Computed values

| Formula | Symmetry | Theory | Remark | Result |
|---|---|---|---|---|
| cubic CsPbBr$_{3}$ | - | DFT-PBEsol | - | cell volume V 202.0 Å³; number of formula units Z 1; volume per atom 40.39 Å³ |
| Mn4AsBr5 | C2/m | r2SCAN+U+rVV10 | - | unit cell volume 489.4 Å³; number of formula units Z 2 |
| half-Heusler YPdSb | F-43m | DFT-r2SCAN | - | conventional cell volume (Z = 4) 284.3 Å³ |
| La$_{2}$Mg$_{3}$Ag$_{2}$ | C2/m, #12 | DFT-r2SCAN | - | conventional cell volume (14 atoms) 368.6 Å³ |
| Zr$_{5}$Se$_{8}$Te$_{2}$ | P3m1, #156 | r2SCAN+rVV10 | - | cell volume V 401.3 Å³; number of formula units Z 1 |
| tetragonal CdPdPtGe2 | I-4m2 | MACE-MPA-0 (machine-learned potential) | doubtful: it relaxed to a cell whose proportions differ from the given one's by over 8% | unit cell volume (10 atoms) 187.5 Å³ |
| CdZnS2 | Pmn21 | DFT-r2SCAN | - | unit cell volume 178.3 Å³; number of formula units Z 2 |
| NbV3Ge8 | Immm | DFT-r2SCAN | - | unit cell volume 358.9 Å³; number of formula units Z 2 |
| SrRu$_{2}$O$_{4}$ | P4/mmm, #123 | DFT-r2SCAN | - | unit cell volume (Z = 1) 95.48 Å³ |
| cubic BaTiO3 | Pm-3m | DFT-HSE06 | - | cell volume (5 atoms) 62.98 Å³ |
| WVC | P-3m1, #164 | DFT-r2SCAN | - | conventional cell volume 69.96 Å³; number of atoms in the cell 6 |
| ordered La$_{2}$TiMg$_{0.5}$Zn$_{0.5}$N | I4/mmm, #139 | DFT-HSE06 | - | unit cell volume (20 atoms) 463.9 Å³; volume per atom 23.20 Å³ |
| Ti$_{6}$C$_{2}$O | P4$_{2}$/mnm, #136 | DFT-r2SCAN | - | unit cell volume (Z = 2) 229.7 Å³ |
| InPaO$_{4}$ | I4$_{1}$/amd, #141 | DFT-r2SCAN | - | unit cell volume 297.8 Å³; number of formula units Z 4 |
| ordered PtGe$_{0.4}$Si$_{0.6}$ | C2/m, #12 | DFT-r2SCAN | - | unit cell volume 328.0 Å³; number of atoms in the cell 20 |
| SnGe2Si3C2 | Pm | DFT-PBEsol | - | volume of the conventional unit cell 135.2 Å³; number of atoms in the cell 8 |